formula	symmetry	functional	result
tetragonal LaTiGe	#129	DFT (r2SCAN)	total spin moment 0.00 μB/formula unit
tetragonal Pt₂CuAl	#123	DFT (r2SCAN)	magnetic moment 0.00 μB per formula unit
orthorhombic Ga₃AsS₃	#31	DFT (r2SCAN)	net magnetic moment 0.00 μB/formula unit
triclinic TeI₂Br₂	#2	r2SCAN+rVV10	net moment per formula unit 0.00 μB
monoclinic BiFeO₃	#9	r2SCAN+U	total spin moment per formula unit 0.00 μB
tetragonal CoIr₅	#129	DFT (r2SCAN)	net magnetic moment 0.00 μB per formula unit
LaZnGe	P63/mmc	DFT (PBE)	net moment m per formula unit 0.00 μB
palmierite-type Sr₃V₂O₈	-	DFT (r2SCAN)	magnetic moment per formula unit 0.00 μB